With r2SCAN meta-GGA, we obtain for Pd3Cu2Au3 [Immm] a shear modulus of 50.2 GPa, a Young's modulus of 137 GPa, a Poisson ratio of 0.36, a density of 14.4 g/cm³, a hydrostatic bulk modulus of 168 GPa and a universal anisotropy index of 1.1.
Calculations on CdSnAs2 [P3m1, #156] with r2SCAN+rVV10 yield a shear modulus of 19 GPa and a Young's modulus of 50 GPa. When CdSnAs2 (I-42d) is measured, the Young's modulus is 75.3 GPa.
With r2SCAN meta-GGA, we obtain for pyrite-type NiAs2 a shear modulus of 75.3 GPa, a Young's modulus of 189 GPa, a Poisson ratio of 0.25, a density of 7.29 g/cm³, a hydrostatic bulk modulus of 127 GPa and a universal anisotropy index of 0.62. Measurements on it find a density of 7.24 g/cm³ (pyrite, 298 K).
With r2SCAN meta-GGA, we obtain for Zn3V2O8 [Cmce, #64] a shear modulus of 52 GPa and a Young's modulus of 138 GPa.
With r2SCAN meta-GGA, we obtain for HfZr2Al [P4/mmm, #123] a shear modulus of 62.0 GPa, a Young's modulus of 156 GPa, a Poisson ratio of 0.25, a density of 7.78 g/cm³, a hydrostatic bulk modulus of 106 GPa and a universal anisotropy index of 0.63.
With r2SCAN+rVV10, we obtain for CdZnSe2 [I-42d, #122] a shear modulus of 21 GPa and a Young's modulus of 56 GPa.
Calculations on DyTl3 [Pm-3m] with r2SCAN meta-GGA yield a shear modulus of 18.0 GPa, a Young's modulus of 48.7 GPa, a Poisson ratio of 0.35, a density of 12.3 g/cm³, a hydrostatic bulk modulus of 55.8 GPa and a universal anisotropy index of 0.31.
Calculations on Os3H [R-3c, #167] with r2SCAN meta-GGA yield a shear modulus of 239 GPa and a Young's modulus of 599 GPa.
Calculations on YInS3 [R-3, #148] with r2SCAN meta-GGA yield a shear modulus of 26.8 GPa, a Young's modulus of 72.2 GPa, a Poisson ratio of 0.35, a density of 4.18 g/cm³, a hydrostatic bulk modulus of 78.8 GPa and a universal anisotropy index of 0.64.
Calculations on HfTi3Zn4 [P4/mmm] with r2SCAN meta-GGA yield a shear modulus of 58.2 GPa, a Young's modulus of 151 GPa, a Poisson ratio of 0.29, a density of 7.66 g/cm³, a hydrostatic bulk modulus of 122 GPa and a universal anisotropy index of 2.9.
Calculations on LaMgCu2 [P63/mmc] with r2SCAN meta-GGA yield a shear modulus of 23 GPa and a Young's modulus of 61 GPa.
Calculations on Ta4AlC2S [P-6m2, #187] with r2SCAN meta-GGA yield a shear modulus of 122 GPa, a Young's modulus of 306 GPa, a Poisson ratio of 0.25, a density of 12 g/cm³, a hydrostatic bulk modulus of 206 GPa and a universal anisotropy index of 0.35.
Calculations on La2IrGa3 [Cm] with r2SCAN meta-GGA yield a shear modulus of 26.8 GPa, a Young's modulus of 72.0 GPa, a Poisson ratio of 0.34, a density of 8.35 g/cm³, a hydrostatic bulk modulus of 73.1 GPa and a universal anisotropy index of 1.3.
Calculations on La2YS3 [P-3m1, #164] with r2SCAN meta-GGA yield a shear modulus of 43.1 GPa, a Young's modulus of 111 GPa, a Poisson ratio of 0.29, a density of 5.34 g/cm³, a hydrostatic bulk modulus of 88.2 GPa and a universal anisotropy index of 2.6.
With r2SCAN meta-GGA, we obtain for ZrNi2B2 [I4/mmm, #139] a shear modulus of 152 GPa and a Young's modulus of 378 GPa.
With r2SCAN+rVV10, we obtain for SnAsSe3 [P6_3mc, #186] a shear modulus of 17.2 GPa, a Young's modulus of 45.3 GPa, a Poisson ratio of 0.31, a density of 5.84 g/cm³, a hydrostatic bulk modulus of 37.5 GPa and a universal anisotropy index of 0.61.